First-principles data

ordered Mg$_{0.25}$Hg$_{0.25}$Zn$_{0.5}$Se (space group I$\bar{4}$) was studied in HSE06, where its calculated band gap equals 1.87 eV. Within r2SCAN+U, maricite-type sodium iron phosphate is found to have a calculated band gap of 3.44 eV. Within HSE06, LaGdO$_2$ (space group R$\bar{3}$m) is found to have a calculated band gap of 0.00 eV. Within HSE12, ZnPt$_2$Si$_2$ (space group C2/m) is found to have a calculated band gap of 0.00 eV. MnP-type platinum monogermanide (space group Pnma) was studied in HSE03, where its calculated band gap equals 0.00 eV. When it is measured, the band gap is 0 eV (B31, a metal, no gap). Within HSE06, C$_9$H$_{15}$N$_3$O$_6$S (space group P$\bar{1}$) is found to have a calculated band gap of 3.23 eV. AlHf$_4$N$_4$ (space group I4/m) (at p = 16 GPa) was studied in HSEsol+SOC, where its calculated band gap equals 0.00 eV. Within PBEsol, BaCdSe2 (space group P63/mmc) is found to have a calculated band gap of 1.02 eV. Rb$_2$KAlF$_6$ (space group P$\bar{3}$m1) was studied in PBEsol, where its calculated band gap equals 5.71 eV. Na$_5$EuTaP$_4$ (space group Cc) was studied in r2SCAN, where its calculated band gap equals 0.22 eV. Within HSE06, Rb2TeS4 (space group C2) is found to have a calculated band gap of 2.30 eV. CdI2-type hafnium disulfide was studied in M06-SX, where its calculated band gap equals 2.11 eV. Experimentally, it has a band gap of 1.96 eV (n-type).